Calculated properties

[HSE06 hybrid DFT] KLuNiO3 in Cmcm: theoretical least direct gap = 3.44 eV
[HSE06 hybrid DFT] triclinic C12H8IN3 in P-1: theoretical least direct gap = 3.83 eV, theoretical band gap with spin-orbit coupling = 3.76 eV, theoretical least direct gap with spin-orbit coupling = 3.82 eV
[r2SCAN meta-GGA] tetragonal Li2HfZrPt2Ga2 in P-4m2: theoretical least direct gap = 1.80 eV, theoretical band gap with spin-orbit coupling = 1.50 eV
[HSE06 hybrid DFT] EuNb8O14 in Pbam: theoretical least direct gap = 0.92 eV
[HSE06 hybrid DFT] monoclinic BaTeF6 in C2/m: theoretical least direct gap = 5.65 eV, theoretical band gap with spin-orbit coupling = 5.23 eV, theoretical least direct gap with spin-orbit coupling = 5.23 eV
[HSE06 hybrid DFT] LiSrGaN2 in C2/m: theoretical least direct gap = 3.17 eV, theoretical band gap with spin-orbit coupling = 3.17 eV
[HSE06 hybrid DFT] monoclinic NaBiB2O5 in C2: theoretical least direct gap = 5.48 eV, theoretical band gap with spin-orbit coupling = 4.90 eV, theoretical least direct gap with spin-orbit coupling = 4.93 eV
[HSE06 hybrid DFT] NaScGe2O6 in C2/c: theoretical least direct gap = 5.69 eV, theoretical band gap with spin-orbit coupling = 5.63 eV